At the r2SCAN level, Ti4SnSe8 (space group R-3m, No. 166) shows a calculated band gap of 0.0 eV.
According to r2SCAN+U, rhombohedral La2CoMnO6 has a calculated density of 6.86 g cm⁻³.
According to r2SCAN+rVV10 shifted to the HSE06 gap, RbLi2PSe4 (space group I-42m, No. 121) has a refractive index for 589 nm light polarised normal to the c axis of 2.30 and a RI at 589 nm (along c) of 2.25.
According to HSE06, Cd2Nb2S7 (space group C2/m, No. 12) has a volume of 27 A^3/atom.
At the PBEsol+DMFT at 600 K level, Ca4RuO6 (space group R-3c) shows a smaller of the magnetic-ion shares of the valence and conduction band edge states in DMFT, taken as 0 when no gap exists or a wide band sets it of 70 % and a DMFT quasiparticle weight Z of 0.00.
According to r2SCAN+rVV10, a cubic SrHg(110)/cubic NaCl(110) junction, coincidence cell 3 (remark: this method failed a lab check: work of separation) has a separation work of 0.833 J/m².
According to r2SCAN, the dilute point defect O_N in HfTi3N4 (space group Pm-3m, No. 221) (remark: with a chemical potential of -2.92 eV for the replaced atom) has a solution energy E_sol (elemental solute reference) of -4.79 eV.
According to r2SCAN, wolframite InTaO4 (+1.5% shear strain between [100] and [010]) has a calculated band gap of 4.2 eV.
According to DD-r2SCANH, HfRhAs (space group F-43m, No. 216) (on the lattice of TiRhAs) has a calculated band gap of 1.8 eV.
According to r2SCAN, Ca2GaAlO5 (space group Ima2, No. 46) has a C44 of 68.1 GPa, a C55 of 89.3 GPa and a C66 of 99.4 GPa.
At the HSE06 + SOC level, Ge8Se7S (space group P-1, No. 2) shows an intrinsic thermopower at 900 K of -419 μV/K.
At the r2SCAN level, Ba2AgIn3 (space group Cm, No. 8) (remark: the magnetic order is undecided) shows a highest magnetic moment on any atom of 0.05 μB, a spontaneous magnetization of 0.02 T and an abs(P(EF)) of 15 %.